We ran MS2 on Mn4SeTe3 [P4mm] and found that its magnetic moment is 0.00 μB/formula unit.
When Al4IrSmSi2 [P4/mmm, no. 123] is calculated with GGA-PBE (remark: 4f moments left out), the magnetic moment is 0.00 μB per formula unit.